DFT results

At the PBEsol+DMFT level, Rh2ZnAl (space group Fm-3m) shows a Sommerfeld coefficient of 2.820 mJ/(mol K²).

At the r2SCAN meta-GGA level, cubic La$_{12}$Rh$_6$Sn (space group Im$\bar{3}$) shows an E above hull of 23 meV atom⁻¹, a cohesive energy of 5.04 eV atom⁻¹, a total density of states (TDOS) at E$_F$ of 0.66 per eV per atom, an unrenormalised electronic heat capacity coefficient of 29.6 mJ/(mol K²), a density ρ of 7.15 g/cm3 and an energy of formation including the spin-orbit interaction of -0.666 eV atom⁻¹.

In the lab, AlF3 (R-3c) shows a heat capacity of 17.96 cal/(mol K) (298 K). At the r2SCAN meta-GGA level, rhombohedral AlF$_3$ shows a C$_V$ at 50 K of 6.0 J/(mol K), a C$_V$ at 100 K of 24.8 J/(mol K), a C$_V$ at 200 K of 56.4 J/(mol K), a C$_V$ at 298 K of 73.6 J/(mol K), a C$_V$ at 600 K of 91.6 J/(mol K) and a C$_V$ at 1000 K of 96.8 J/(mol K).

According to PBEsol, harmonic, orthorhombic BTa (space group Cmcm) has an edge ratio ν$_{high}$/ν$_{low}$ of the lowest-frequency vibrational band gap calculated with PBEsol (1 if no gap opens) of 2.1, a PBEsol zero-point energy of 70.0 meV atom⁻¹ and a harmonic lattice entropy at 298 K from PBEsol phonons of 37.2 J/(mol K).

At the r2SCAN meta-GGA level, orthorhombic Be$_2$TlZr$_2$ (space group Cmmm) shows an E above hull of 0.0 meV atom⁻¹, a cohesive energy of 4.48 eV atom⁻¹, a total density of states (TDOS) at E$_F$ of 0.47 per eV per atom, an unrenormalised electronic heat capacity coefficient of 5.50 mJ/(mol K²), a density ρ of 7.89 g/cm3 and an energy of formation including the spin-orbit interaction of -0.294 eV atom⁻¹.

According to PBEsol+DMFT, Pt2Ni3 (space group I4/mmm) has a Sommerfeld coefficient of 48.500 mJ/(mol K²).

At the r²SCAN+rVV10 level, amorphous Sn73Ga17In10 oxide (remark: a learned potential made the glass) shows a phonon entropy at 300 K of 2.38 k_B per atom and a vibrational zero-point energy of 68.5 meV atom⁻¹.

According to r2SCAN meta-GGA, hexagonal Al$_3$Ge$_2$PtSr$_3$ (space group P$\bar{6}$2m) has an E above hull of 119 meV atom⁻¹, a cohesive energy of 3.95 eV atom⁻¹, a total density of states (TDOS) at E$_F$ of 0.38 per eV per atom, an unrenormalised electronic heat capacity coefficient of 8.01 mJ/(mol K²), a density ρ of 5.52 g/cm3 and an energy of formation including the spin-orbit interaction of -0.653 eV atom⁻¹.

At the PBEsol+DMFT level, tetragonal CoLaPSi (space group P4/nmm) shows a Sommerfeld coefficient of 11.556 mJ/(mol K²).

According to r2SCAN meta-GGA, tetragonal Ta$_8$Ti (space group I4/mmm) has an E above hull of 38 meV atom⁻¹, a cohesive energy of 7.56 eV atom⁻¹, a total density of states (TDOS) at E$_F$ of 1.42 per eV per atom, an unrenormalised electronic heat capacity coefficient of 30.06 mJ/(mol K²), a density ρ of 15.38 g/cm3 and an energy of formation including the spin-orbit interaction of 0.025 eV atom⁻¹.

At the r2SCAN meta-GGA level, the Ag$_3$Sn-based alloy with site fractions of 9/18 Fe on the Ag sublattice and 2/6 Al on the Sn sublattice (remark: it fails the test of stability) shows a ΔV/V on formation from the elements of -4.55 %, a formation enthalpy of 0.0988 eV/atom and an energy relative to competing phases of 0.1529 eV/atom.

At the r2SCAN meta-GGA level, CuAlO(AsO4) (space group P21/c) shows a S$_{vib}$ at 50 K of 8.8 J/(mol K), a S$_{vib}$ at 100 K of 35.2 J/(mol K), a S$_{vib}$ at 200 K of 91.2 J/(mol K), a S$_{vib}$ at 298 K of 140.0 J/(mol K), a S$_{vib}$ at 600 K of 252.8 J/(mol K) and a S$_{vib}$ at 1000 K of 347.2 J/(mol K).

At the PBEsol+DMFT level, HfTaVC2 (space group R3m) shows a Sommerfeld coefficient of 6.625 mJ/(mol K²).

According to r²SCAN+rVV10, Ba2ZnSi2S7 (space group C2/c) has a C$_V$ at 50 K of 79 J/(mol K), a C$_V$ at 100 K of 156 J/(mol K), a C$_V$ at 200 K of 230 J/(mol K), a C$_V$ at 298 K of 262 J/(mol K), a C$_V$ at 600 K of 288 J/(mol K) and a C$_V$ at 1000 K of 295 J/(mol K).

At the PET-OMAD-S (machine-learned potential) level, orthorhombic AlN$_2$Sc (space group Cmmm) shows a softest optical mode frequency at q = 0 (negative if unstable) of 129.6 cm⁻¹, an average linear thermal expansion coefficient at 300 K of 10.14 ppm/K, a macroscopic Grüneisen parameter at 300 K of 2.147, a constant-pressure heat capacity at 300 K of 75.12 J/(mol K) and an entropy (298.15 K) of 61.04 J/(mol K).

At the r2SCAN meta-GGA level, monoclinic Pt$_2$SiY$_2$ (space group C2/c) shows an E above hull of 102 meV atom⁻¹, a cohesive energy of 6.07 eV atom⁻¹, a total density of states (TDOS) at E$_F$ of 0.53 per eV per atom, an unrenormalised electronic heat capacity coefficient of 6.30 mJ/(mol K²), a density ρ of 9.91 g/cm3 and an energy of formation including the spin-orbit interaction of -1.201 eV atom⁻¹.